| compound | symmetry | method | remark | result |
|---|---|---|---|---|
| zinc-blende InP | - | GFN1-xTB (tight binding) | - | volume of the conventional unit cell 213.3 Å³; number of formula units Z 4 |
| Ca$_{2}$PtAu | Amm2 | PBEsol | - | volume of the conventional unit cell 185.7 Å³; number of atoms in the cell 8 |
| NbRh5 | Cmmm | r²SCAN | - | volume of the conventional unit cell 171.5 Å³; number of formula units Z 2 |
| DyLuNi$_{2}$Ga$_{4}$ | Amm2 | r²SCAN | not the ground state | volume of the conventional unit cell 267.3 Å³; number of atoms in the cell 16 |